Simulation summary

## matlockite-type CaHBr, T/K = 300
r²SCAN+rVV10 results
lattice thermal conductivity: 4.2 W/(m K)
isotopically pure lattice thermal conductivity: 4.2 W/(m K)
lattice thermal conductivity in 100 nm grains: 3.2 W/(m K)
lattice thermal diffusivity: 2.7 mm²/s
isochoric heat capacity: 1.54 MJ/(m³ K)
heat capacity weighted anharmonic linewidth percent of frequency: 2.4

## columbite NiNb2O6, T/K = 300
r²SCAN+U results
lattice thermal conductivity (a): 5.6 W/(m K)
lattice thermal conductivity (b): 5.8 W/(m K)
lattice thermal conductivity (c): 8.5 W/(m K)

## Ca9Sn3N2 (P-3m1), T/K = 300
DFT (r2SCAN) results
remark: metallic, and in good metals electrons carry most of the heat; the lattice part leaves out scattering by electrons, so may be too high
lattice thermal conductivity (a): 3.3 W/(m K)
lattice thermal conductivity (b): 3.3 W/(m K)
lattice thermal conductivity (c): 3.0 W/(m K)

## Ti(PO4)F (C2/c), T/K = 600
DFT (r2SCAN) results
lattice thermal conductivity: 3.7 W/(m K)
isotopically pure lattice thermal conductivity: 3.7 W/(m K)
lattice thermal conductivity in 100 nm grains: 3.3 W/(m K)
lattice thermal diffusivity: 1.2 mm²/s
isochoric heat capacity: 3.02 MJ/(m³ K)
heat capacity weighted anharmonic linewidth percent of frequency: 4.1

## hexagonal LaCl3, T/K = 600
r²SCAN+rVV10 results
lattice thermal conductivity (a): 1.2 W/(m K)
lattice thermal conductivity (b): 1.2 W/(m K)
lattice thermal conductivity (c): 1.9 W/(m K)

## Cu2ZnO4 (Fd-3m), T/K = 300
DFT (r2SCAN) results
lattice thermal conductivity: 36 W/(m K)
isotopically pure lattice thermal conductivity: 37 W/(m K)
lattice thermal conductivity in 100 nm grains: 14 W/(m K)
lattice thermal diffusivity: 12 mm²/s
isochoric heat capacity: 3.14 MJ/(m³ K)
heat capacity weighted anharmonic linewidth percent of frequency: 0.65

## NbSb3O8 (Pc), at 300 K
DFT (r2SCAN) results
lattice thermal conductivity (a): 2.2 W/(m K)
lattice thermal conductivity (b): 3.4 W/(m K)
lattice thermal conductivity (c): 2.7 W/(m K)

## SrCaZnBi2 (Cmc2_1), T/K = 300
r²SCAN+rVV10 results
lattice thermal conductivity: 1.4 W/(m K)
isotopically pure lattice thermal conductivity: 1.4 W/(m K)
lattice thermal conductivity in 100 nm grains: 1.0 W/(m K)
lattice thermal diffusivity: 1.0 mm²/s
isochoric heat capacity: 1.31 MJ/(m³ K)
heat capacity weighted anharmonic linewidth percent of frequency: 2.3